Computed values

Crystal	Space group	Method	Remark	Result
Co2B (cobalt boride)	I4/mmm, tetragonal	HISS	doubtful	cell volume V 66.76 Å³; number of atoms in the cell 6; volume per atom 11.13 Å³
Mg2Pd3Al9	C2/c	r2SCAN meta-GGA	-	unit cell volume (56 atoms) 916.2 Å³
K2AgAuC4 (potassium silver gold carbide)	Pmmm, orthorhombic	r2SCAN meta-GGA	-	unit-cell volume 197.0 Å³; number of atoms in the cell 8; volume per atom 24.63 Å³
RbNi4Sb12	Im-3	r2SCAN meta-GGA	-	cell volume (34 atoms) 803.4 Å³
Cu3Au-type AuAg3	-	DFT (PBEsol)	-	cell volume V (4 atoms) 67.42 Å³
MgRhPuO6	P-31c	r2SCAN meta-GGA	-	volume of the unit cell 208.8 Å³; number of formula units Z 2; volume per atom 11.60 Å³
BaYAgS2Se	Cmcm, orthorhombic	DFT (PBEsol)	-	unit cell volume (Z = 4) 589.8 Å³; volume per atom 24.57 Å³
FeIn12	Im-3	r2SCAN meta-GGA	-	volume of the unit cell 637.5 Å³; number of atoms in the cell 26
In4Te2SeS	R3m, rhombohedral	HSE06+D3(BJ)	-	volume of the conventional unit cell (hexagonal axes) 719.4 Å³; number of formula units Z 3
CaCo2Sn2	I4/mmm	PET-OMat-S (machine-learned potential)	-	unit-cell volume 203.5 Å³; number of atoms in the cell 10
Y2Pt4CuAl3 intermetallic	P-4m2, tetragonal	r2SCAN meta-GGA	-	conventional cell volume 179.1 Å³; number of formula units Z 1; volume per atom 17.91 Å³
LiPtPb intermetallic	F-43m, cubic	r2SCAN+rVV10	-	unit cell volume (12 atoms) 249.4 Å³; volume per atom 20.78 Å³
Ni2VGa intermetallic	Fm-3m, cubic	revPBE	-	conventional cell volume 199.0 Å³; number of formula units Z 4
Li2In2GeSe6	Cc, monoclinic	rev-vdW-DF2	-	volume of the conventional unit cell (Z = 4) 1144 Å³
Cr3B2	P4/mbm	MACE-MPA-0 (machine-learned potential)	-	conventional cell volume (Z = 2) 88.77 Å³
BaRhPF	P4/nmm	DFT (PBE)	-	conventional cell volume 159.0 Å³; number of atoms in the cell 8; volume per atom 19.88 Å³
ordered SnS0.5Se0.5	R-3m, rhombohedral	DFT (PBE)	-	unit cell volume (hexagonal axes, 12 atoms) 315.2 Å³; volume per atom 26.27 Å³
wurtzite InN	-	DFT (PBE)	-	cell volume 64.45 Å³; number of formula units Z 2
Co2Ni4Ge3	Pnma	r2SCAN meta-GGA	-	cell volume V (Z = 4) 416.5 Å³
Rb2InPuBr6 (rubidium indium plutonium bromide)	P21/c, monoclinic	r2SCAN+U	-	cell volume 782.2 Å³; number of atoms in the cell 20; volume per atom 39.11 Å³
NaCu5V2O12 (sodium copper vanadium oxide)	Pn-3, cubic	r2SCAN meta-GGA	-	unit cell volume 378.8 Å³; number of formula units Z 2
NaAgTl2S2Se2	C2, monoclinic	r2SCAN meta-GGA	-	unit cell volume 456.4 Å³; number of atoms in the cell 16
RbOsF6 (rubidium osmium fluoride)	R-3m, rhombohedral	r2SCAN meta-GGA	-	conventional cell volume (hexagonal axes, Z = 3) 394.9 Å³
PbHfSi3O9	P-6c2, hexagonal	DFT (PBEsol)	-	cell volume 382.2 Å³; number of atoms in the cell 28
FrK2H3 (francium potassium hydride)	P-3m1, trigonal	HSE06 hybrid DFT	-	unit-cell volume 158.9 Å³; number of formula units Z 1; volume per atom 26.49 Å³
ZnCd5S5Se	P2, monoclinic	r2SCAN meta-GGA	-	cell volume (12 atoms) 298.0 Å³
Hf7Ti5Sb4As2	Amm2, orthorhombic	r2SCAN meta-GGA	-	unit-cell volume (36 atoms) 700.2 Å³
GaAl3O6	R3	SevenNet-0 (machine-learned potential)	-	cell volume (hexagonal axes) 271.9 Å³; number of atoms in the cell 30
CaSrGe2O6	P4/mmm, tetragonal	DFT (PBE)	-	unit-cell volume (10 atoms) 111.3 Å³
graphite (C)	P63/mmc	DFT-LDA	-	cell volume V 34.00 Å³; number of atoms in the cell 4; volume per atom 8.501 Å³
ScBiOS2	Ima2	SevenNet-0 (machine-learned potential)	-	volume of the conventional unit cell (Z = 4) 384.1 Å³; volume per atom 19.21 Å³
BaYSi4 (barium yttrium silicide)	P6/mmm, hexagonal	r2SCAN meta-GGA	-	unit cell volume 264.0 Å³; number of formula units Z 2